At the HSE06 hybrid DFT level, MnFe3 [P4/mmm, tetragonal] shows a density of states within about 0.4 eV of the Fermi energy of 0.576 states/eV per atom, a degree of spin polarisation around EF of -68.18 % and a largest single-site spin moment (m_max) of 3.319 Bohr magnetons.
According to DFT (PBEsol), SrCdNi6O8 [Pm-3, cubic] has a density of states within about 0.4 eV of the Fermi energy of 0.458 states/eV per atom and a mixing enthalpy with respect to Pm-3n CdNi3O4 and Pm-3n SrNi3O4 of -7.926 meV atom⁻¹.
According to r2SCAN meta-GGA, Cu4SnSiSe2Te4 [Cm, monoclinic] has a density of states within about 0.4 eV of the Fermi energy of 0.221 states/eV per atom and a mixing enthalpy with respect to Cmc21 Cu2SiSeTe2 and Cmc21 Cu2SnSeTe2 of 2.055 meV atom⁻¹.
At the AM05 level, TiCoSi [P-62m, hexagonal] (remark: doubtful: the average over energy may be far from the value at the Fermi level itself, and can even change the other way) shows a density of states within about 0.4 eV of the Fermi energy of 0.722 states/eV per atom.